First-principles data

Q: What does MS1 give for La3Cu2 (I4/mmm)?
A: The unit cell volume (10 atoms) is 259.1 Å³.

Q: What does PBEsol give for PdPtSe2S2 (P-1)?
A: The volume of the unit cell (12 atoms) is 251.6 Å³.

Q: What does r2SCAN give for Li2YScSeS3 (Pm)?
A: The conventional cell volume is 158.9 Å³, the number of atoms in the cell is 8 and the volume per atom is 19.86 Å³.

Q: What does r2SCAN give for NiHf2 (Fm-3m)?
A: The cell volume is 236.2 Å³ and the number of formula units Z is 4.

Q: What does r2SCAN give for Al2C (Pa-3)?
A: The volume of the conventional unit cell is 142.9 Å³, the number of atoms in the cell is 12 and the volume per atom is 11.91 Å³.

Task: estimate the vdW-DF-cx result for Ga8As5Sb3 (Cm).
Answer: volume of the unit cell 823.4 Å³ and number of formula units Z 2

Q: What does r2SCAN give for RbVB2O6 (Pmn21)?
A: The unit cell volume is 266.4 Å³, the number of formula units Z is 2 and the volume per atom is 13.32 Å³.

Q: What does r2SCAN give for HfFeSi3 (Cmmm)?
A: The unit cell volume is 296.4 Å³ and the number of atoms in the cell is 20.

Q: What does AM05 give for LiZnGe (F-43m)?
A: The volume of the unit cell (12 atoms) is 192.7 Å³.

Q: What does HSE06 give for hexagonal InGaO3 (P63/mmc)?
A: The unit cell volume (10 atoms) is 115.2 Å³.

Q: What does r2SCAN give for Ti2TaVN6 (P-4m2)?
A: The cell volume is 858.4 Å³ and the number of formula units Z is 8.

Task: estimate the PET-OMat-S (machine-learned potential) result for Fe2Co3Ga (P-3m1).
Answer: volume of the unit cell (12 atoms) 139.8 Å³ and volume per atom 11.65 Å³